HfSiC₂ (P4̄m2), ε_biax = +1.5% in the (001) plane, all other strains zero | PW91 | E_strain: 6.635 meV/atom | average in-plane stress (tensile positive): 5.147 GPa
rock salt BaSe (Fm3̄m), under uniaxial strain of -3% in the [111] direction, other dimensions fixed | rev-vdW-DF2 | E_strain: 6.224 meV/atom | applied uniaxial stress (σ > 0 for tension): -1.803 GPa